Simulation summary

We ran r2SCAN+rVV10 on Sr₂ZnBiAs (Cmc2₁, No. 36) and found that its root-mean-square displacement of Sr along one axis at 0 K is 0.046 Å, its root-mean-square displacement of Zn along one axis at 0 K is 0.051 Å, its root-mean-square displacement of Bi along one axis at 0 K is 0.036 Å and its root-mean-square displacement of As along one axis at 0 K is 0.044 Å.
We ran DFT-r2SCAN on post-perovskite calcium stannate and found that its root-mean-square displacement of Ca along one axis at 0 K is 0.047 Å, its root-mean-square displacement of Sn along one axis at 0 K is 0.030 Å and its root-mean-square displacement of O along one axis at 0 K is 0.053 Å.
We ran DFT-r2SCAN on Ti₃Ta₂C₄ (C2/m, No. 12) and found that its root-mean-square displacement of Ti along one axis at 0 K is 0.036 Å, its root-mean-square displacement of Ta along one axis at 0 K is 0.026 Å and its root-mean-square displacement of C along one axis at 0 K is 0.049 Å.
We ran DFT-r2SCAN on YNiSi (Pnma, No. 62) and found that its root-mean-square displacement of Y along one axis at 0 K is 0.038 Å, its root-mean-square displacement of Ni along one axis at 0 K is 0.046 Å and its root-mean-square displacement of Si along one axis at 0 K is 0.050 Å.
When Pt₆Si₅ (P2₁/m, No. 11) is calculated with DFT-r2SCAN, the root-mean-square displacement of Pt along one axis at 0 K is 0.031 Å and the root-mean-square displacement of Si along one axis at 0 K is 0.048 Å.
When cesium hexachlorocerate(IV) (Cs₂CeCl₆) (P-3m1, No. 164) is calculated with r2SCAN+rVV10, the root-mean-square displacement of Cs along one axis at 0 K is 0.052 Å, the root-mean-square displacement of Ce along one axis at 0 K is 0.040 Å and the root-mean-square displacement of Cl along one axis at 0 K is 0.069 Å.
We ran DFT-r2SCAN on Mg3V2O8 (Cmce) and found that its root-mean-square displacement of Mg along one axis at 0 K is 0.051 Å, its root-mean-square displacement of V along one axis at 0 K is 0.036 Å and its root-mean-square displacement of O along one axis at 0 K is 0.055 Å.
We ran DFT-r2SCAN on LaAsO3 (P21/m) and found that its root-mean-square displacement of La along one axis at 0 K is 0.035 Å, its root-mean-square displacement of As along one axis at 0 K is 0.037 Å and its root-mean-square displacement of O along one axis at 0 K is 0.062 Å.
We ran DFT-r2SCAN on Sr3ZnON2 (P4/mmm) and found that its root-mean-square displacement of Sr along one axis at 0 K is 0.040 Å, its root-mean-square displacement of Zn along one axis at 0 K is 0.044 Å, its root-mean-square displacement of O along one axis at 0 K is 0.066 Å and its root-mean-square displacement of N along one axis at 0 K is 0.062 Å.
We ran DFT-r2SCAN on LN-type zinc metastannate and found that its root-mean-square displacement of Zn along one axis at 0 K is 0.043 Å, its root-mean-square displacement of Sn along one axis at 0 K is 0.030 Å and its root-mean-square displacement of O along one axis at 0 K is 0.054 Å.
We ran DFT-r2SCAN on ScNbCo2Bi2 (Pmn21) and found that its root-mean-square displacement of Sc along one axis at 0 K is 0.044 Å, its root-mean-square displacement of Nb along one axis at 0 K is 0.034 Å, its root-mean-square displacement of Co along one axis at 0 K is 0.039 Å and its root-mean-square displacement of Bi along one axis at 0 K is 0.029 Å.
When PrNiIn (P-62m) is calculated with DFT-r2SCAN, the root-mean-square displacement of Pr along one axis at 0 K is 0.038 Å, the root-mean-square displacement of Ni along one axis at 0 K is 0.051 Å and the root-mean-square displacement of In along one axis at 0 K is 0.040 Å.
We ran r2SCAN+U on NiCr₃(SO₄)₆ (R3, No. 146) and found that its root-mean-square displacement of Ni along one axis at 0 K is 0.042 Å, its root-mean-square displacement of Cr along one axis at 0 K is 0.038 Å, its root-mean-square displacement of S along one axis at 0 K is 0.040 Å and its root-mean-square displacement of O along one axis at 0 K is 0.062 Å.
We ran r2SCAN+rVV10 on zinc-blende magnesium telluride and found that its root-mean-square displacement of Mg along one axis at 0 K is 0.064 Å and its root-mean-square displacement of Te along one axis at 0 K is 0.044 Å.
We ran r2SCAN+rVV10 on Cu₂ZnGeTe₄ (I-4, No. 82) and found that its root-mean-square displacement of Cu along one axis at 0 K is 0.051 Å, its root-mean-square displacement of Zn along one axis at 0 K is 0.049 Å, its root-mean-square displacement of Ge along one axis at 0 K is 0.043 Å and its root-mean-square displacement of Te along one axis at 0 K is 0.039 Å.
When AgCr2S4 (Fd-3m) is calculated with DFT-r2SCAN, the root-mean-square displacement of Ag along one axis at 0 K is 0.043 Å, the root-mean-square displacement of Cr along one axis at 0 K is 0.045 Å and the root-mean-square displacement of S along one axis at 0 K is 0.050 Å.
When AlMoO(PO₄)₂ (P4/ncc, No. 130) is calculated with r2SCAN+U, the root-mean-square displacement of Al along one axis at 0 K is 0.046 Å, the root-mean-square displacement of Mo along one axis at 0 K is 0.034 Å, the root-mean-square displacement of P along one axis at 0 K is 0.041 Å and the root-mean-square displacement of O along one axis at 0 K is 0.064 Å.
When NH₄CsF₂ (Pnma, No. 62) is calculated with DFT-r2SCAN, the root-mean-square displacement of Cs along one axis at 0 K is 0.051 Å, the root-mean-square displacement of N along one axis at 0 K is 0.078 Å, the root-mean-square displacement of H along one axis at 0 K is 0.136 Å and the root-mean-square displacement of F along one axis at 0 K is 0.085 Å.
When η-Ti₃Cu₃O is calculated with DFT-r2SCAN, the root-mean-square displacement of Ti along one axis at 0 K is 0.043 Å, the root-mean-square displacement of Cu along one axis at 0 K is 0.042 Å and the root-mean-square displacement of O along one axis at 0 K is 0.051 Å.
When AgZnPS₄ (Pna2₁, No. 33) is calculated with DFT-r2SCAN, the root-mean-square displacement of Ag along one axis at 0 K is 0.053 Å, the root-mean-square displacement of Zn along one axis at 0 K is 0.050 Å, the root-mean-square displacement of P along one axis at 0 K is 0.046 Å and the root-mean-square displacement of S along one axis at 0 K is 0.054 Å.
We ran DFT-r2SCAN on Cu₂Cr₃HfS₈ (Pmna, No. 53) and found that its root-mean-square displacement of Cu along one axis at 0 K is 0.046 Å, its root-mean-square displacement of Cr along one axis at 0 K is 0.042 Å, its root-mean-square displacement of Hf along one axis at 0 K is 0.035 Å and its root-mean-square displacement of S along one axis at 0 K is 0.048 Å.
We ran r2SCAN+U on T′-La438 and found that its root-mean-square displacement of La along one axis at 0 K is 0.033 Å, its root-mean-square displacement of Ni along one axis at 0 K is 0.043 Å and its root-mean-square displacement of O along one axis at 0 K is 0.059 Å.
When normal spinel magnesium orthotitanate (Fd-3m, No. 227) is calculated with DFT-r2SCAN, the root-mean-square displacement of Mg along one axis at 0 K is 0.048 Å, the root-mean-square displacement of Ti along one axis at 0 K is 0.036 Å and the root-mean-square displacement of O along one axis at 0 K is 0.053 Å.
When BiCu₂O₄ (I4₁/a, No. 88) is calculated with DFT-r2SCAN, the root-mean-square displacement of Bi along one axis at 0 K is 0.032 Å, the root-mean-square displacement of Cu along one axis at 0 K is 0.038 Å and the root-mean-square displacement of O along one axis at 0 K is 0.058 Å.